First-principles data

We ran r2SCAN+D4 on monoclinic ZnC₅PO₃NH₆Cl₂ in P2₁/c and found that its magnetic moment is 0.00 μB per formula unit. When MnAl in Pm-3m is calculated with MN12-SX (remark: another spin order may be lower), the magnetic moment per formula unit is 3.31 μB. We ran DFT-r2SCAN on trigonal lead nickel fluoride (PbNi₂F₉) in P321 and found that its total spin moment is 0.00 μB per formula unit. We ran DFT-HSE06 on trigonal Co-Ag-Al compound CoAgAl₂ in P3̄m1 (remark: another spin order may be lower) and found that its net moment is 1.36 μB per formula unit. We ran r2SCAN+rVV10 on AlGeAs in Imm2 and found that its net moment per formula unit is 0.00 μB. We ran DFT-PBE on huntite-type dysprosium aluminum borate (remark: 4f moments left out) and found that its magnetic moment is 0.00 μB per formula unit. We ran DFT-PBEsol on orthorhombic Co₄SiGe in Pmn2₁ and found that its magnetic moment is 1.09 μB/formula unit. We ran DFT-PBEsol on tetragonal La-Mg compound La₅Mg in P4/mmm and found that its magnetic moment per formula unit is 0.00 μB.